With r²SCAN, we obtain for Cd1 Hg3 S1 Se3 (Pm, monoclinic) a cell volume (8 atoms) of 228.0 Å³.
With r2SCAN+rVV10, we obtain for Bi2 I1 In1 Se4 (R3m, rhombohedral) a cell volume (hexagonal axes, 24 atoms) of 757.0 Å³.
Calculations on PdI2Br (C2) with r²SCAN yield a cell volume of 1037 Å³ and a number of formula units Z of 8.
With r²SCAN, we obtain for zirconium(II) hydride (R-3m, rhombohedral) a cell volume (hexagonal axes) of 82.89 Å³ and a number of atoms in the cell of 9.
Calculations on Ba1 Mg2 Sb2 (P-3m1, trigonal) with r2SCAN+rVV10 yield a cell volume of 160.7 Å³, a number of formula units Z of 1 and a volume per atom of 32.14 Å³.
With r2SCAN+rVV10, we obtain for Hg1 Mg1 S4 Si1 (I-4, tetragonal) a cell volume of 330.8 Å³ and a number of atoms in the cell of 14.
With MACE-MPA-0 (machine-learned potential), we obtain for Hf3 Ni1 Rh4 (P4/mmm, tetragonal) a cell volume of 128.6 Å³, a number of formula units Z of 1 and a volume per atom of 16.08 Å³.
With r2SCAN+rVV10, we obtain for Au1 O2 Sb1 (Ama2, orthorhombic) a cell volume (16 atoms) of 288.6 Å³ and a volume per atom of 18.04 Å³.
Calculations on Ba2 Ge1 Pt6 Si1 (C2/m, monoclinic) with r²SCAN yield a cell volume (20 atoms) of 427.4 Å³.
With r2SCAN+rVV10, we obtain for K3Cu2Br7 (I4/mmm) a cell volume (24 atoms) of 669.4 Å³.
With r²SCAN, we obtain for Sc13Ni6In (R-3m) a cell volume (hexagonal axes) of 1152 Å³ and a number of atoms in the cell of 60.
With vdW-DF3-opt2, we obtain for Cu2 Sc3 Zr1 (P4/mmm, tetragonal) a cell volume of 112.1 Å³ and a number of atoms in the cell of 6.
Calculations on Al1 Cu1 Hg2 Te4 (I-4, tetragonal) with r2SCAN+rVV10 yield a cell volume (Z = 2) of 489.0 Å³.
Calculations on Ag2 Cu1 O4 Rh1 (P2/m, monoclinic) with r2SCAN+U yield a cell volume of 100.6 Å³ and a number of formula units Z of 1.
With rVV10, we obtain for Sb1 Se4 Ti1 (C2/m, monoclinic) a cell volume of 302.0 Å³, a number of formula units Z of 2 and a volume per atom of 25.16 Å³.
Calculations on B20 manganese silicide (P213, cubic) with SevenNet-l3i5 (machine-learned potential) yield a cell volume (8 atoms) of 92.28 Å³.